DFT results

[r2SCAN+rVV10] GeAsS3 [C2/m, no. 12], on the lattice of SiAsS3 (remark: doubtful): k at 589 nm = 0.187